First-principles data

compound	space group	theory	remark	result
RuPdEuGe$_2$	I$\bar{4}$m2, no. 119	PBEsol+SOC	another spin order may be lower	net magnetic moment 6.83 μB per formula unit
Na4V5O12	P-3	PBE+U	another spin order may be lower	total magnetic moment 5.00 μB per formula unit
Mg2RuH4	Cmcm	r2SCAN meta-GGA	-	total magnetic moment 0.00 μB/formula unit
Ca2FeOsO6	P21/c	r2SCAN+U	-	magnetic moment 0.00 μB/formula unit
CoAu2Mo2Te5	R-3m	r2SCAN+rVV10	the magnetic order is undecided	total moment μ$_{tot}$ 2.89 μB per formula unit
TiScLa$_2$O$_6$	I4/m, no. 87	r2SCAN meta-GGA	another spin order may be lower	total magnetic moment per formula unit 0.97 μB
Ga$_4$V$_8$CN$_3$	P$\bar{3}$m1, no. 164	r2SCAN meta-GGA	-	magnetic moment 0.00 μB/formula unit
D019 GaFe$_3$	P6$_3$/mmc, no. 194	r2SCAN meta-GGA	-	net magnetic moment per f.u. 7.14 Bohr magnetons
Rh$_3$Zr$_5$N	P6$_3$/mcm, no. 193	r2SCAN meta-GGA	-	net magnetic moment per f.u. 0.00 Bohr magnetons
BaSO$_4$	C2/c, no. 15	HSE06 hybrid DFT	-	net magnetic moment per f.u. 0.00 Bohr magnetons
VGd	P4/nmm, no. 129	r2SCAN meta-GGA	-	magnetic moment 0.00 μB per formula unit
PrPd2Sn4	Pnma	r2SCAN+rVV10	4f moments left out	magnetic moment per formula unit 0.00 μB
AlBaH$_4$Br	R3m, no. 160	r2SCAN meta-GGA	-	net moment per formula unit 0.00 μB
TaCuCs$_2$Se$_4$	P2/c, no. 13	r2SCAN+rVV10	-	total magnetic moment 0.00 μB/formula unit
VLi$_2$O$_2$F$_2$	Cm, no. 8	r2SCAN+U	-	total magnetic moment 1.00 μB/formula unit
Cu2Sb-type AlMnGe	-	r2SCAN meta-GGA	-	net moment per formula unit 2.39 μB
Fe2CoNa2O5	Cc	r2SCAN meta-GGA	-	total spin moment 0.00 μB per formula unit
KLaCrRuO6	F-43m, #216	r2SCAN meta-GGA	-	total spin moment 0.00 μB/formula unit
BHF$_2$	P3$_1$21, no. 152	optB86b-vdW	-	total magnetic moment 0.00 μB per formula unit
Tl$_3$SbO$_3$	P6$_3$, no. 173	r2SCAN meta-GGA	-	net moment 0.00 μB/formula unit
CuHo2KSe4	Cmcm	r2SCAN meta-GGA	4f moments left out	magnetic moment per formula unit 0.00 μB
V$_2$Sr$_3$BaO$_8$	Amm2, no. 38	HSE06 hybrid DFT	another spin order may be lower	total moment μ$_{tot}$ 2.00 μB per formula unit
Zn$_4$NiPt$_5$	P4/mmm, no. 123	WC	another spin order may be lower	magnetic moment 0.91 μB per formula unit
GaIr$_3$Ca$_2$	R$\bar{3}$m, no. 166	r2SCAN meta-GGA	-	total magnetic moment 0.00 μB/formula unit
Ni$_6$CoMn	P4/mmm, no. 123	r2SCAN meta-GGA	-	net magnetic moment 10.14 μB/formula unit
MnFe3Sb2(PO4)6	P1	r2SCAN+U	-	net magnetic moment 1.00 μB/formula unit
MoRb2F4Br2	I4/mmm	DFT (PBEsol)	-	total spin moment 2.00 μB per formula unit
AlFe	Pnma, no. 62	r2SCAN meta-GGA	another spin order may be lower	magnetic moment per formula unit 2.30 μB
Ru$_2$Mo	C2/m, no. 12	r2SCAN meta-GGA	-	magnetic moment per formula unit 0.00 μB
ZnNiZr$_4$	I422, no. 97	r2SCAN meta-GGA	-	total spin moment 0.00 μB/formula unit
WVSSe$_3$	P3m1, no. 156	DFT (PBEsol)	another spin order may be lower	magnetic moment 0.74 μB per formula unit
Hg$_2$Zr$_6$O	Fm$\bar{3}$m, no. 225	r2SCAN meta-GGA	-	magnetic moment per formula unit 0.00 μB